Computed values

compound; symmetry; functional; remark; result
TiMn2Pt3Sb3; Imm2; DFT-r2SCAN; -; conventional cell volume (Z = 2) 361.6 Å³
rhombohedral In₃Al₂P₄Sb; R3m; DFT-r2SCAN; -; "conventional cell volume (hexagonal axes) 760.8 Å³; number of atoms in the cell 30; volume per atom 25.36 Å³"
GaB5N6; P-62m; DFT (LDA); -; "conventional cell volume (Z = 1) 113.1 Å³; volume per atom 9.429 Å³"
cubic Co₆InO₈; Fm3̄m; DFT-r2SCAN; -; conventional cell volume (60 atoms) 725.7 Å³
cubic LiTiRuBi; F4̄3m; DFT (LDA); -; conventional cell volume (16 atoms) 246.8 Å³
AlCl3; C2/m; LAK; -; conventional cell volume (16 atoms) 359.2 Å³
maldonite (Au₂Bi); -; PET-OMAD-S (machine-learned potential); -; "conventional cell volume 499.6 Å³; number of atoms in the cell 24; volume per atom 20.82 Å³"
LiNiGa2; Fm-3m; DFT-PBE; -; conventional cell volume (16 atoms) 207.5 Å³
orthorhombic CaSeO₄; Cmcm; MACE-MPA-0 (machine-learned potential); -; "conventional cell volume 353.6 Å³; number of atoms in the cell 24"
tetragonal HfZr₂Ti₂N₅; I4/mmm; PET-MAD-S 1.6 (machine-learned potential); -; "conventional cell volume (20 atoms) 223.0 Å³; volume per atom 11.15 Å³"
alpha-PtO₂; P3̄m1; r2SCAN+rVV10; -; conventional cell volume (3 atoms) 34.14 Å³
orthorhombic LaCoIn₄; Pmma; DFT-r2SCAN; -; "conventional cell volume 273.4 Å³; number of formula units Z 2; volume per atom 22.78 Å³"
monoclinic Al₄SiGe₃P₄; Cm; MACE-MPA-0+D3(BJ) (machine-learned potential); -; "conventional cell volume 501.6 Å³; number of formula units Z 2"
monoclinic CaBiS₂Br; C2/m; DFT-r2SCAN; -; "conventional cell volume 553.0 Å³; number of formula units Z 4; volume per atom 27.65 Å³"
hexagonal FeIr₃; P6₃/mmc; HISS; "not the ground state; doubtful"; conventional cell volume (8 atoms) 109.6 Å³
NaRhH3; P63/mmc; DFT-r2SCAN; -; "conventional cell volume 193.6 Å³; number of formula units Z 4"
orthorhombic Ta₂NbW₅; Fmm2; DFT-r2SCAN; -; "conventional cell volume 529.1 Å³; number of atoms in the cell 32"
La4Bi3Te; I4/mmm; DFT-r2SCAN; -; "conventional cell volume (Z = 2) 580.0 Å³; volume per atom 36.25 Å³"
tetragonal RuTaAl₂; I4/mmm; PET-OMAD-S (machine-learned potential); -; "conventional cell volume 120.5 Å³; number of formula units Z 2"
hexagonal Nb₃VO₆; P6₃22; DFT-r2SCAN; -; conventional cell volume (Z = 2) 231.7 Å³
cubic CaBi; Pm3̄m; DFT-r2SCAN; -; "conventional cell volume 62.02 Å³; number of atoms in the cell 2"
triclinic Ga₁₅IrSe₄₀; P1; r2SCAN+rVV10; -; conventional cell volume (56 atoms) 1431 Å³
tetragonal MnFeO₄; I4₁md; r2SCAN+U; -; "conventional cell volume 230.2 Å³; number of formula units Z 4"
orthorhombic Cr₂SiO₆; Pnnm; r2SCAN+U; -; "conventional cell volume 170.6 Å³; number of atoms in the cell 18"
monoclinic Sn₂GeSe₃; Cm; HSE03; -; "conventional cell volume 317.0 Å³; number of formula units Z 2"
trigonal AgPdAl₃; P3m1; DFT-r2SCAN; -; conventional cell volume (Z = 1) 83.52 Å³
trigonal TiMoN₂; P3̄m1; PET-OMat-S (machine-learned potential); -; "conventional cell volume 39.67 Å³; number of formula units Z 1; volume per atom 9.917 Å³"
tetragonal Pt₂AuAl; P4/mmm; DFT-r2SCAN; -; "conventional cell volume (Z = 1) 61.24 Å³; volume per atom 15.31 Å³"
orthorhombic Bi₂WO₆; Aea2; HSEsol; -; "conventional cell volume 487.4 Å³; number of formula units Z 4"
cubic Tl₂TeBr₆; Fm3̄m; r2SCAN+rVV10; -; "conventional cell volume 1170 Å³; number of atoms in the cell 36"
tetragonal GdZrP; I4/mmm; DFT-r2SCAN; -; "conventional cell volume 256.0 Å³; number of formula units Z 4"
trigonal Mg₂Be₄S₃Se₃; P3m1; DFT-HSE06; -; "conventional cell volume (12 atoms) 220.9 Å³; volume per atom 18.41 Å³"